Computed values

1. NaGeCl3 (R3c): r2SCAN+rVV10 formation energy -1.41 eV/atom
2. Mo2As3 (C2/m): r2SCAN formation energy -0.30 eV/atom
3. SnF3 (Fm-3m): PBE formation energy -2.41 eV/atom
4. CeScSi-type GdTiGe: PBE formation energy -0.68 eV/atom
5. Ti2IrAl (P4/mmm): MACE-MPA-0 (machine-learned potential) (remark: doubtful: it relaxed to a cell whose proportions differ from the given one's by over 8%) formation energy -0.57 eV/atom
6. PdTcCl6 (P-31c): r2SCAN+rVV10 formation energy -0.92 eV/atom
7. PdAg10Sb (C2/m): PBEsol formation energy -0.02 eV/atom
8. NH6B (Pmn21): PBE formation energy -0.28 eV/atom
9. WOCl3 (Imm2): r2SCAN+rVV10 formation energy -1.48 eV/atom [lab value: WOCl3 (phase not stated): formation enthalpy = -694.1 kJ/mol (single crystal)]
10. TlMn3AlO8 (Cm): r2SCAN+rVV10 formation energy -2.22 eV/atom
11. MgY2C2 (P-6m2): PBEsol formation energy 0.20 eV/atom
12. AcAgTe2 (P-421m): r2SCAN+rVV10 formation energy -1.14 eV/atom
13. Y2AgAu4In (R-3m): r2SCAN formation energy -0.70 eV/atom
14. Sc2Rh4IrP2 (P4/mmm): PBEsol formation energy -0.98 eV/atom
15. Sr2TiGeO6 (Fm-3m): r2SCAN formation energy -2.98 eV/atom
16. AlPO4 (I-4): r2SCAN formation energy -2.85 eV/atom [lab value: AlPO4 (phase not stated): formation enthalpy = -1733.8 kJ/mol, or -2.9949 eV/atom (single crystal, 298 K)]
17. Cs3NiS3 (P63/m): r2SCAN formation energy -0.95 eV/atom
18. NaCaAu2Si2 (P-6m2), no spin: r2SCAN formation energy -0.50 eV/atom
19. YRh3Ga2 (Imma): r2SCAN+rVV10 formation energy -0.83 eV/atom
20. LaAuGe (P63mc): PBE formation energy -0.89 eV/atom
21. NaCdP (P4/nmm): HSE06 formation energy -0.36 eV/atom
22. AgGaI4 (P-42c): r2SCAN formation energy -0.52 eV/atom
23. BaSn5 (P6/mmm): LDA formation energy -0.27 eV/atom
24. TlPb2Se2F (P3m1): r2SCAN+rVV10 formation energy -1.05 eV/atom